formula  space group  theory  net magnetisation [μB per formula unit]
hexagonal RaIn2P2  P6_3/mmc  HSE06  0.00
hexagonal Mg3Pd  P6_3cm  r2SCAN  0.00